Sr3Au2Sn3Pb (Cm) | r2SCAN (remark: doubtful: this method may have relaxed the cell to another structure than the given one) | unit cell volume: 534.6 Å³ | number of formula units Z: 2
HgCu₂SiTe₃S (Cm) | r2SCAN+rVV10 | unit cell volume (16 atoms): 403.8 Å³ | volume per atom: 25.24 Å³
copper tin fluoride Cu₂SnF₆ (P3̄1m) | SevenNet-0 (machine-learned potential) | unit cell volume: 119.7 Å³ | number of formula units Z: 1 | volume per atom: 13.31 Å³
intermetallic Y₅Ag (P4/mmm) | r2SCAN | unit cell volume (6 atoms): 182.0 Å³
intermetallic SrHg (Pm3̄m) | r2SCAN | unit cell volume (Z = 1): 62.80 Å³
AgAl4 (I4/mmm) | EAM (force field) | unit cell volume (10 atoms): 166.4 Å³
barium magnesium oxide Ba₃MgO₄ (Pm3̄m) | LDA | unit cell volume: 147.7 Å³ | number of formula units Z: 1
Al₅As₃Bi₂ (R3m) | HSE06 | unit cell volume (hexagonal axes): 788.9 Å³ | number of formula units Z: 3
intermetallic DyMg₇ (R3̄m) | PBE | unit cell volume (hexagonal axes): 575.5 Å³ | number of formula units Z: 3
potassium silver rhenium bromide KAg₂ReBr₈ (P1̄) | r2SCAN+rVV10 | unit cell volume: 342.4 Å³ | number of atoms in the cell: 12
krypton (Fm3̄m) | MACE-MPA-0+D3(BJ) (machine-learned potential) | unit cell volume: 195.9 Å³ | number of atoms in the cell: 4
europium ruthenium rhodium boride Eu₂RuRh₄B₄ (Fmmm) | r2SCAN | unit cell volume (Z = 4): 612.0 Å³ | volume per atom: 13.91 Å³